formula & symmetry & expt. & theory & remark & result \\
\hline
Ra2PBr & R-3m & - & r2SCAN+rVV10 & - & computed minimum direct band gap 1.44 eV; computed band gap including spin-orbit coupling 1.31 eV \\
olivine-type Mg$_2$GeSe$_4$ & - & band gap 2.02 eV (orthorhombic, single crystal) & rVV10 & - & computed minimum direct band gap 1.26 eV \\
Fr2PmAgBr6 & Fm-3m & - & HSE06 & 4f levels left out & computed minimum direct band gap 4.85 eV; computed band gap including spin-orbit coupling 4.43 eV; computed min. direct gap (incl. SOC) 4.73 eV \\
verneite (Al$_2$Ca$_3$Na$_2$F$_{14}$) & - & - & HSE06 & - & computed minimum direct band gap 9.65 eV; computed band gap including spin-orbit coupling 9.59 eV \\
triclinic Zr$_4$Hf$_2$SiBr$_{12}$ & P$\bar{1}$ & - & HSE06 & - & computed minimum direct band gap 0.48 eV \\
triclinic CoNiO$_3$ & P$\bar{1}$ & - & HSE06 & - & computed minimum direct band gap 2.09 eV \\
rhombohedral zinc(II) nitrate & R$\bar{3}$ & - & HSE06 & - & computed minimum direct band gap 5.47 eV; computed band gap including spin-orbit coupling 5.34 eV \\
KAc2PaSe6 & R3, no. 146 & - & r2SCAN+rVV10 & - & computed minimum direct band gap 1.94 eV; computed band gap including spin-orbit coupling 1.73 eV \\
SrTe2 & I4/mcm & - & r2SCAN+U+rVV10 & - & computed minimum direct band gap 1.64 eV \\
orthorhombic NiCaH$_4$ & Cmcm & - & HSE06 & - & computed minimum direct band gap 1.21 eV \\
triclinic Ba$_2$PuO$_6$H & P1 & - & r2SCAN+U & - & computed minimum direct band gap 2.15 eV; computed band gap including spin-orbit coupling 1.77 eV \\
Sn3Nb4O16 & Immm & - & HSE06 & - & computed minimum direct band gap 4.52 eV; volumetric mass density 5.79 g cm⁻³; ΔE vs. competing phases 68 meV/atom \\